Simulation summary

| crystal | space group | functional | Fermi velocity v_F (rms) [×10⁶ m/s] | ħω_ln [meV] | ħω̄_2 [meV] | product λ⟨ω²⟩ of electron-phonon coupling strength and mean-square phonon energy [meV²] | phonon energy at 50% of the integrated e-ph coupling strength λ [meV] | phonon cutoff energy [meV] |
|---|---|---|---|---|---|---|---|---|
| Sc2Ni2Sn | P4/mbm | DFT-r2SCAN | 0.41 | 16 | 19 | 160 | 16 | 32 |
| ThPd2Si2 | I4/mmm | DFT-r2SCAN | 0.63 | 15 | 21 | 180 | 12 | 51 |
| PdGa5 | I4/mcm | DFT-r2SCAN | 0.93 | 10 | 13 | 87 | 10 | 34 |
| TiW3 | P4/mmm | PBEsol+SOC | 0.57 | 19 | 23 | 210 | 18 | 37 |
| LaTe3 | Cmcm | PBEsol+SOC | 1.27 | 9.7 | 11 | 55 | 9.9 | 19 |
| Hf2GaSb3 | P-4m2 | PBEsol+SOC | 0.55 | 14 | 15 | 95 | 14 | 27 |